First-principles data

compound; symmetry; system; method; result
Zr2LiS4 (zirconium lithium sulfide); P2/m, monoclinic; at the lattice parameters of Zr2InS4; HSE06; density of states within about 0.2 eV of the Fermi level 0.308 states/eV per atom
ZnTi(BO3)2; P21/c; Ti vacancy, in the growth that favours it most; r²SCAN with HSE06 band edges; "formation energy with Fermi level at valence band top (charge +4) 3.05 eV; formation energy with Fermi level at valence band top (charge +3) 3.55 eV; formation energy with Fermi level at valence band top (charge +1) 5.64 eV; formation energy with Fermi level at valence band top (charge 0) 7.17 eV; formation energy with Fermi level at valence band top (charge -1) 9.55 eV; formation energy with Fermi level at valence band top (charge -2) 11.40 eV"